compound, symmetry, case, functional, remark, result, measured
Mn₂AgZn₉, P4/mmm, -, r2SCAN meta-GGA, "metallic, and in good metals electrons carry most of the heat", "Pugh's ratio B/G 2.14; longitudinal sound velocity v_L 4.48 km s⁻¹; S-wave velocity V_S 2.40 km s⁻¹; Debye-averaged speed of sound 2.68 km s⁻¹; Debye characteristic temperature 330 K; κ_L,min 0.88 W m⁻¹ K⁻¹", -
BaTi₂O₅, Pnma, Ba self-interstitial (Baᵢ), HSE06 hybrid DFT, further charges may be stable, (+2/+1) level relative to the valence band maximum 3.90 eV; (+2/+1) level's depth below the conduction band minimum 0.64 eV, -
Lu₂IrCo, P4/mmm, on the lattice of Sc2IrCo, DFT (PBEsol), -, density of states within about 0.2 eV of the Fermi energy 0.429 states/eV per atom; average band velocity magnitude at E_F 4.675 10⁵ m/s; magnetocrystalline anisotropy energy E_MCA (positive favors an easy axis) -0.013 meV/atom; MAE density (easy axis if positive) -0.134 MJ/m³; μ_orb of the most magnetic element 0.012 Bohr magnetons, -
Zr₃Sn₂S₈, C2/m, -, HSE06 + spin-orbit coupling, -, "intrinsic σ/τ along the most conductive axis at 600 K 0.00034 ×10¹⁸ per Ω m s; intrinsic σ/τ along the most conductive axis at 900 K 0.017 ×10¹⁸ per Ω m s; intrinsic conductivity per relaxation time σ/τ at 600 K along the second most conductive axis 0.00026 ×10¹⁸ per Ω m s; intrinsic conductivity per relaxation time σ/τ at 900 K along the second most conductive axis 0.014 ×10¹⁸ per Ω m s; electrical conductivity divided by relaxation time (undoped, third-best conducting axis, 600 K) 0.00021 ×10¹⁸ per Ω m s; electrical conductivity divided by relaxation time (undoped, third-best conducting axis, 900 K) 0.011 ×10¹⁸ per Ω m s", -
BaPdSi₄, C2/m, -, r2SCAN meta-GGA, -, elastic constant C11 99.9 GPa; elastic constant C12 47.2 GPa; elastic constant C13 29.3 GPa; elastic constant C22 165 GPa; elastic constant C23 33.4 GPa; elastic constant C33 119 GPa, -
SrPdSi, P213, -, r2SCAN + spin-orbit coupling, "The undoped crystal's own electrons and holes change the coefficient by 10 μV/K or more up to 10²¹ per cm³ at 300 K, up to 10²¹ at 600 K and up to 10²¹ at 900 K, and the second set's often at heavier doping and lower temperature too. Those values hang on the overlap, and on giving electrons and holes the same relaxation time. HSE06 gives these bands no gap", undoped electrical conductivity over relaxation time at 300 K 130 ×10¹⁸ per Ω m s; undoped electrical conductivity over relaxation time at 600 K 130 ×10¹⁸ per Ω m s; undoped electrical conductivity over relaxation time at 900 K 130 ×10¹⁸ per Ω m s, -
lillianite Pb₃Bi₂S₆, -, -, vdW-DF3-opt2, -, isotropic shear modulus 18.4 GPa; E_iso 49.6 GPa; aggregate Poisson's ratio 0.347; elastic modulus C11 95.3 GPa; elastic modulus C12 42.0 GPa; elastic modulus C13 32.5 GPa, -
GdRhGa, C2/m, -, PET-OMat-S (machine-learned potential), -, atomic volume 20.8 Å^3/atom, -
Hf₃Mn₂In₃, P6̄2m, -, r2SCAN meta-GGA, -, m(Hf) -0.33 Bohr magnetons; m(Mn) 3.24 Bohr magnetons, -
BaMn2Sn2, I4/mmm, -, r2SCAN meta-GGA, -, average phonon frequency 120 cm-1; equivalent Debye temperature for the first phonon frequency moment 229 K; maximum phonon gap width Δω_max 14 cm-1; zero-point vibrational energy (ZPVE) 22.2 meV/atom; specific isochoric heat capacity c_v at T = 298 K 0.249 kJ/(kg K), -
Na6VBr8, Fm-3m, -, r2SCAN+U+rVV10, -, opposite-spin valence band edge below the VBM 1.63 eV; opposite-spin CBM relative to the overall CBM 0.47 eV, -
ErFe₂Si₂ (001), I4/mmm, half a plane of Er termination above Si, r2SCAN meta-GGA, -, work function Φ 2.68 eV, -
NiBe, Pm-3m, -, r2SCAN meta-GGA, -, theoretical density 6.48 g/cm^3; energy above the lowest-energy combination of other phases -81 meV/atom; cohesive energy (E_coh) 4.69 eV/atom; N(E_F) 0.53 per eV per atom, density 6.252 g/cm³ (X-ray density)
SrIrZnGa2, P4/mmm, -, r2SCAN meta-GGA, -, bulk modulus K 85 GPa, -
CaYRh₂Zn (011), Imm2, Rh termination above Ca, r2SCAN meta-GGA, -, work function Φ 2.88 eV, -
alpha-LiIO₃, -, -, r2SCAN meta-GGA, -, conduction-band effective mass 1.10 m_0, -
Mg₄V₄SiP₁₅O₄₈, P1, -, r2SCAN+U, -, shear elastic modulus 46 GPa; Young's modulus E 113 GPa, -
RbAc₂IrO₆(O₂), P2/m, -, r2SCAN meta-GGA, -, absolute value of the spin moment μ_S at the Ir site (SOC included) 0.66 Bohr magnetons, -
CaPd₄SnP₂, P4/mmm, -, r2SCAN meta-GGA, -, volume-normalized absorption cross section of a small nanosphere in water (400–700 nm) 23 μm²/μm³; volume-normalized absorption cross section of a small nanosphere in water (700–1350 nm) 7.2 μm²/μm³, -
CsRe3Se4Br2, P21/c, -, r2SCAN+rVV10, -, distance to the convex hull 0.0 meV/atom; cohesive energy (E_coh) 4.69 eV/atom; theoretical density 7.05 g/cm^3; heat of formation with spin-orbit effects included -0.809 eV/atom, -
MoSeCl₃, C2/c, -, r2SCAN+U+rVV10, without LO-TO splitting, maximum zone-center phonon frequency (no LO-TO splitting) 357 cm-1, -
ZrTi5Al3, P63/mcm, -, r2SCAN meta-GGA, -, net magnetization 0.00 μB/atom, -
Ca₂Pd₆Ge, P3̄m1, -, r2SCAN meta-GGA, -, V_zz at the Ca nucleus 0.40 ×10²¹ V/m²; Ca-site field-gradient asymmetry parameter 0.00; abs(C_Q) for Ca 0.396 MHz; highest Ca NQR frequency 0.085 MHz; V_zz at the Pd nucleus -8.53 ×10²¹ V/m²; Pd-site field-gradient asymmetry parameter 0.32, -
crystalline TaTiN₂/a-Al₂O₃, -, -, r2SCAN with HSE06 band edges, a learned potential made the glass; doubtful, hole injection barrier 2.759 eV, -